Simulation summary

Compound & Functional & Gibbs free energy of grain boundary segregation [eV] & Segregation energy at the most favorable site [eV] & ΔV per solute atom [Å3] \\
\hline
Fe-doped Ni at 600 K & r²SCAN & -0.107 & -0.100 & 1.210 \\
Ca-doped Al at 550 K & r²SCAN & -1.154 & -1.441 & 17.385 \\